At the r²SCAN+rVV10 level, hexagonal Pt2S3Se in P6_3mc, no. 186 shows a net magnetic moment of 0.00 μB per formula unit.

According to r²SCAN, LiSrGe2 in Pnma has a net magnetic moment of 0.00 μB per formula unit.

At the r²SCAN level, NpCr2Si2C in P4/mmm shows a net magnetic moment of 7.22 μB per formula unit.

According to r²SCAN, monoclinic CuGe2LiY2 in P2_1/m, no. 11 has a net magnetic moment of 0.00 μB per formula unit.

According to r²SCAN+U, CaMg3Mn4O12 in Im-3 has a net magnetic moment of 0.00 μB per formula unit.

According to r²SCAN, Ca3Ir2Ge2 in Pbcm has a net magnetic moment of 0.00 μB per formula unit.

According to r²SCAN, tetragonal AlFe3GaMo in P4/nmm, no. 129 (remark: the magnetic order is undecided) has a net magnetic moment of 0.00 μB per formula unit.

At the r²SCAN level, trigonal N5TaW2 in P31m, no. 157 shows a net magnetic moment of 0.00 μB per formula unit.

According to r²SCAN, tetragonal Ba2Bi2O7Rb in I4/mmm, no. 139 has a net magnetic moment of 0.00 μB per formula unit.

At the LDA level, tetragonal Cu2Ge2Np in I4/mmm, no. 139 (remark: other calculations of this phase find no net moment) shows a net magnetic moment of 3.87 μB per formula unit.

According to r²SCAN+U+rVV10, triclinic I6MnRbTl2 in P1, no. 1 has a net magnetic moment of 4.02 μB per formula unit.

At the GGA-PBEsol level, trigonal AgCo in P-3m1, no. 164 (remark: another spin order may be lower) shows a net magnetic moment of 1.72 μB per formula unit.

At the GGA-PBE level, orthorhombic Al7Co4FeLu in Imm2, no. 44 shows a net magnetic moment of 0.00 μB per formula unit.

At the r²SCAN level, hexagonal CuMg14Ti in P-6m2, no. 187 shows a net magnetic moment of 0.00 μB per formula unit.

According to r²SCAN, EuAuGe in P-6m2 (remark: other calculations of this phase find no net moment) has a net magnetic moment of 6.89 μB per formula unit.

At the r²SCAN level, cubic AgGaLa2 in Fm-3m, no. 225 shows a net magnetic moment of 0.27 μB per formula unit.

According to MS2, trigonal CuGeO2 in P3m1, no. 156 has a net magnetic moment of 0.27 μB per formula unit.

According to HSE06, tetragonal Ga2Mn5Pb in I-4m2, no. 119 (remark: not the ground state) has a net magnetic moment of 0.00 μB per formula unit.

At the r²SCANh level, trigonal Ag18Al9In8O36Sc in P-3m1, no. 164 shows a net magnetic moment of 0.00 μB per formula unit.

According to r²SCAN+rVV10, beta-NaFeO2-type InLiS2 has a net magnetic moment of 0.00 μB per formula unit.

According to GGA-PBEsol, orthorhombic CoCu3Ti4 in Pmm2, no. 25 has a net magnetic moment of 0.35 μB per formula unit.

According to r²SCAN, tetragonal Co4NiZr5 in P4/mmm, no. 123 has a net magnetic moment of 0.00 μB per formula unit.

According to r²SCAN+U, monoclinic CrO4Re in C2/m, no. 12 has a net magnetic moment of 0.00 μB per formula unit.

At the r²SCAN level, monoclinic Cu2GeHgSTe3 in Cm, no. 8 shows a net magnetic moment of 0.00 μB per formula unit.

According to r²SCAN, orthorhombic GaPt2 in Pnma, no. 62 has a net magnetic moment of 0.00 μB per formula unit.

At the TASK level, Ba3HfMn2O9 in P-3m1 shows a net magnetic moment of 0.00 μB per formula unit.

According to r²SCAN+rVV10, CuSiAsS in R3m has a net magnetic moment of 0.00 μB per formula unit.

At the r²SCAN level, tetragonal Fe2O5Ra2 in I4/mmm, no. 139 shows a net magnetic moment of 0.00 μB per formula unit.

At the r²SCAN level, orthorhombic IrO6Ru2 in Pnnm, no. 58 shows a net magnetic moment of 0.00 μB per formula unit.

According to r²SCAN+rVV10, tetragonal AsCuIn2Se2 in I-4m2, no. 119 has a net magnetic moment of 0.00 μB per formula unit.

At the PBE+U level, Co2Zn2Nb2O9 in P-3c1 (remark: another spin order may be lower) shows a net magnetic moment of 6.0 μB per formula unit.

At the HSE06 level, SiP in P63/mmc shows a net magnetic moment of 0.00 μB per formula unit.